Computed values

PET-OMat-S (machine-learned potential) gives PbAg$_2$GeS$_4$ [C2/m, #12] a unit cell volume (16 atoms) of 325.3 Å³ and a volume per atom of 20.33 Å³.